{"compound": "ZnCdO2", "space_group": "P4/mmm", "method": "PBE+D4", "remark": "doubtful: the cell and its end members may not have kept one structure", "mixing energy relative to CdO and ZnO in the Fm-3m structure [meV per atom]": 106.5}